Compound & Space group & Functional & Result \\
\hline
triclinic C$_{12}$H$_{19}$NO$_{3}$ & No. 1 & r2SCAN+rVV10 & elastic constant (C24) -0.4 GPa; elastic constant (C25) -0.5 GPa; elastic constant (C26) 0.5 GPa; elastic constant (C34) -2.1 GPa; elastic constant (C35) -0.3 GPa; elastic constant (C36) -1.4 GPa \\
TiTaCr & Imma & DFT (r2SCAN) & elastic constant (C44) 61.4 GPa; elastic constant (C55) 27.5 GPa; elastic constant (C66) 57.6 GPa \\